## InSn4As5 (space group R3m)
r2SCAN+rVV10 results
shortest In–As distance: 2.59 angstrom
shortest Sn–As distance: 2.60 angstrom

## hexagonal Na3P (space group P63/mmc)
r2SCAN results
shortest Na–P distance: 2.85 angstrom

## ScMgPt4Si2 (space group Amm2)
r2SCAN results
shortest Pt–Si distance: 2.43 angstrom
shortest Mg–Si distance: 2.77 angstrom
shortest Sc–Si distance: 2.82 angstrom

## C10H10Cl2 (space group P21)
r2SCAN+rVV10 results
shortest C–H distance: 1.08 angstrom
shortest C–C bond length: 1.38 angstrom
shortest C–Cl distance: 1.83 angstrom